Calculated properties

## VCo3 [Pm-3m]
SOGGA results
conventional cell volume: 41.27 Å³
number of atoms in the cell: 4
volume per atom: 10.32 Å³

## ytterbium palladium hydride (YbPd3H) [Pm-3m]
DFT (r2SCAN) results
conventional cell volume: 69.70 Å³
number of atoms in the cell: 5

## Ag2ZnSnS3Te [Cm]
DFT (r2SCAN) results
conventional cell volume: 397.6 Å³
number of formula units Z: 2

## Ag2Te2S [C2/m]
DFT (PBEsol) results
conventional cell volume (20 atoms): 521.6 Å³

## Zn3InGaO6 [R3m]
AM05 results
conventional cell volume (hexagonal axes): 390.8 Å³
number of formula units Z: 3
volume per atom: 11.84 Å³

## calcium bismuth tantalum oxide (Ca2BiTaO6) [P4/mmm]
MACE-MPA-0 (machine-learned potential) results
conventional cell volume: 151.9 Å³
number of atoms in the cell: 10

## RbAsF6 [R-3]
PET-OMAD-S (machine-learned potential) results
conventional cell volume (hexagonal axes): 382.6 Å³
number of atoms in the cell: 24
volume per atom: 15.94 Å³

## yttrium thorium phosphide (Y3ThP8) [Pm]
PET-OMat-S (machine-learned potential) results
conventional cell volume: 236.7 Å³
number of atoms in the cell: 12

## KLiTlP [R3m]
DFT (LDA) results
conventional cell volume (hexagonal axes): 295.5 Å³
number of atoms in the cell: 12

## ordered In0.5Ga0.5P0.5Sb0.5 [Pmm2]
DFT (r2SCAN) results
conventional cell volume (8 atoms): 216.9 Å³

## Sr2YSbO6 [Fm-3m]
DFT (r2SCAN) results
conventional cell volume: 573.2 Å³
number of formula units Z: 4
volume per atom: 14.33 Å³

## gold bismuth antimonide (AuBi2Sb) [R-3m]
SevenNet-l3i5 (machine-learned potential) results
conventional cell volume (hexagonal axes): 350.2 Å³
number of atoms in the cell: 12

## Hf3Pd5 [P4/mmm]
MS2 results
conventional cell volume (Z = 1): 134.3 Å³
volume per atom: 16.79 Å³

## C14 ScFe2 [P63/mmc]
DFT (r2SCAN) results
conventional cell volume: 174.8 Å³
number of atoms in the cell: 12

## RhAg4 intermetallic [I4/m]
optB88-vdW results
conventional cell volume (10 atoms): 170.2 Å³

## Ta2Te5Se3 [Pm]
MACE-MPA-0 (machine-learned potential) results
conventional cell volume: 272.6 Å³
number of formula units Z: 1
volume per atom: 27.26 Å³

## niobium molybdenum nitride (NbMoN2) [P-3m1]
DFT (PBE) results
conventional cell volume: 42.24 Å³
number of atoms in the cell: 4
volume per atom: 10.56 Å³

## spinel CdY2S4
optB88-vdW results
conventional cell volume (56 atoms): 1432 Å³
volume per atom: 25.57 Å³

## ScB5N6 [R32]
PBE+D3(BJ) results
conventional cell volume (hexagonal axes, 36 atoms): 341.9 Å³

## HgSe [P63/mmc]
vdW-DF3-opt1 results
conventional cell volume: 113.9 Å³
number of atoms in the cell: 4
volume per atom: 28.48 Å³

## perovskite YScO3
DFT (r2SCAN) results
conventional cell volume (20 atoms): 245.0 Å³

## L21 Rh2MnPb
DFT (r2SCAN) results
conventional cell volume: 257.0 Å³
number of atoms in the cell: 16

## barium ruthenium phosphide (BaRu2P2) [I4/mmm]
AM05 results
conventional cell volume: 193.3 Å³
number of atoms in the cell: 10

## cobalt arsenide (CoAs2) [P2_1/c]
DFT (PBEsol) results
conventional cell volume: 180.4 Å³
number of atoms in the cell: 12